Crystal, Space group, Functional, Result
FeGe2O7Sr2, P2_12_12, r2SCAN+U, minimum germanium–oxygen bond distance d_min 1.72 Å; minimum iron–oxygen bond distance d_min 1.98 Å; minimum strontium–oxygen bond distance d_min 2.57 Å
GeInRu2, P4/mmm, r²SCAN, minimum ruthenium–germanium bond distance d_min 2.59 Å; minimum ruthenium–indium bond distance d_min 2.80 Å
rock salt CPa, -, r²SCAN, minimum protactinium–carbon bond distance d_min 2.54 Å
CaPdPb, P-62m, r²SCAN, minimum palladium–lead bond distance d_min 2.89 Å; minimum calcium–palladium bond distance d_min 3.10 Å
TeZr3, P4/mmm, r²SCAN, minimum zirconium–tellurium bond distance d_min 3.07 Å; smallest zirconium–zirconium separation d_min 3.12 Å
Ac2HoO6Y, P2_1/c, r²SCAN, minimum holmium–oxygen bond distance d_min 2.24 Å; minimum yttrium–oxygen bond distance d_min 2.25 Å; minimum actinium–oxygen bond distance d_min 2.47 Å
CoGe4Ni3Y2, P-4m2, r²SCAN, minimum nickel–germanium bond distance d_min 2.35 Å; minimum cobalt–germanium bond distance d_min 2.38 Å; minimum yttrium–germanium bond distance d_min 3.08 Å
LiCeI4, P2/m, r2SCAN+rVV10, minimum lithium–iodine bond distance d_min 3.03 Å; minimum cerium–iodine bond distance d_min 3.08 Å
Ir6TiV, P4/mmm, r²SCAN, smallest iridium–iridium separation d_min 2.67 Å; minimum vanadium–iridium bond distance d_min 2.69 Å; minimum titanium–iridium bond distance d_min 2.71 Å
CrRu6Ga5, Cmmm, r²SCAN, minimum ruthenium–gallium bond distance d_min 2.56 Å; minimum chromium–ruthenium bond distance d_min 2.61 Å
PdPt6V, P4/mmm, r²SCAN, smallest platinum–platinum separation d_min 2.72 Å; minimum vanadium–platinum bond distance d_min 2.72 Å; minimum palladium–platinum bond distance d_min 2.76 Å
CuZn16Zr2, R3m, r²SCAN, smallest zinc–zinc separation d_min 2.46 Å; minimum copper–zinc bond distance d_min 2.55 Å; minimum zirconium–copper bond distance d_min 2.96 Å; minimum zirconium–zinc bond distance d_min 2.98 Å
KCaNpCl6, P-31c, r2SCAN+U, minimum calcium–chlorine bond distance d_min 2.74 Å; minimum neptunium–chlorine bond distance d_min 2.77 Å; minimum potassium–chlorine bond distance d_min 3.17 Å
AuRhTaTi, P4mm, r²SCAN, minimum tantalum–rhodium bond distance d_min 2.63 Å; minimum titanium–gold bond distance d_min 2.70 Å
ClGa4La3, I4/mcm, r²SCAN, smallest gallium–gallium separation d_min 2.60 Å; minimum lanthanum–chlorine bond distance d_min 2.85 Å
Cu2PtSn4, R-3m, r²SCAN, minimum platinum–copper bond distance d_min 2.63 Å; minimum copper–tin bond distance d_min 2.66 Å; minimum platinum–tin bond distance d_min 2.76 Å